DFT results

r2SCAN+rVV10 predicts that BaHf₄N₆ (No. 63) has a magnetic moment of 0.00 μB/formula unit.
DFT-HSE06 gives NiZrF6 (Fm-3m) (remark: other calculations of this phase find no net moment) a magnetic moment of 2.0 μB/formula unit.
DFT-r2SCAN gives Mo3Pd13 (Amm2) a magnetic moment of 0.00 μB/formula unit.
DFT-r2SCAN gives La2In3N5 (Cmc21) a magnetic moment of 0.00 μB/formula unit.
DFT-r2SCAN gives Y₄RhSi₃ (No. 12) a magnetic moment of 0.8 μB/formula unit.
DFT-r2SCAN gives Co₃Ge₂S₂ (No. 166) a magnetic moment of 1.00 μB/formula unit.
DFT-PBEsol gives FeZn₂Ag (No. 123) (remark: other calculations of this phase find no net moment) a magnetic moment of 1.96 μB/formula unit.
DFT-r2SCAN predicts that Na₃Mn₄Te₆ (No. 12) has a magnetic moment of 0.00 μB/formula unit.
BEEF-vdW gives Mn2Ga5 (P4/mbm) a magnetic moment of 4.45 μB/formula unit.
DFT-PBE predicts that Bi₄O₃(PO₄)₂ (No. 1) has a magnetic moment of 0.00 μB/formula unit.
HSE06+D3 predicts that WSe₂ (No. 194) has a magnetic moment of 0.00 μB/formula unit.
DFT-r2SCAN gives Fe5CoAl6 (P2/m) a magnetic moment of 0.00 μB/formula unit.
DFT-r2SCAN predicts that Tl₂BaF₈ (No. 12) has a magnetic moment of 0.00 μB/formula unit.
DFT-PBEsol predicts that BiRh₂Te₃ (No. 7) has a magnetic moment of 0.00 μB/formula unit.
DFT-HSE06 gives Cu₅Fe (No. 65) (remark: another spin order may be lower) a magnetic moment of 3.45 μB/formula unit.
r2SCAN+SOC predicts that Cr₃MnIn₂ (No. 99) (remark: doubtful; another spin order may be lower) has a magnetic moment of 12.63 μB/formula unit.
r2SCAN+U+rVV10 predicts that Mn₂F₅ (No. 15) has a magnetic moment of 0.00 μB/formula unit.
r2SCAN+U predicts that Gd₂CuTiO₆ (No. 2) has a magnetic moment of 0.00 μB/formula unit.
DFT-r2SCAN gives Ti15PtSi16 (Cm) a magnetic moment of 0.00 μB/formula unit.
r2SCAN+rVV10 predicts that LaPtH3 (Cmcm) has a magnetic moment of 0.00 μB/formula unit.
DFT-r2SCAN gives Rh₃CuAl₄ (No. 123) a magnetic moment of 0.00 μB/formula unit.
DFT-PBEsol gives BaAuSb (No. 194) a magnetic moment of 0.00 μB/formula unit.
r2SCAN+U+rVV10 gives MnBrF (No. 11) a magnetic moment of 0.00 μB/formula unit.
DFT-r2SCAN gives ZrIrFe (No. 74) (remark: other calculations of this phase find no net moment) a magnetic moment of 2.49 μB/formula unit.
DFT-HSE06 predicts that MnAl₂SnO₆ (No. 146) (remark: another spin order may be lower) has a magnetic moment of 5.0 μB/formula unit.
DFT-HSE06 predicts that ErSnGe (Cmcm) (remark: another spin order may be lower) has a magnetic moment of 3.04 μB/formula unit.
DFT-r2SCAN gives Ac2Au2ZnSn (Pmma) a magnetic moment of 0.00 μB/formula unit.
DFT-PBEsol gives Zr₅CTe₃ (No. 62) a magnetic moment of 0.00 μB/formula unit.
DFT-r2SCAN gives Mn₃Cu (No. 129) a magnetic moment of 0.00 μB/formula unit.
DFT-r2SCAN gives Li₃LaAs₂ (No. 164) a magnetic moment of 0.00 μB/formula unit.
DFT-r2SCAN predicts that Mg2Co5B4 (Fmmm) (remark: the magnetic order is undecided) has a magnetic moment of 0.82 μB/formula unit.
DFT-r2SCAN predicts that NaGd₄H₃Br₈ (No. 6) has a magnetic moment of 0.00 μB/formula unit.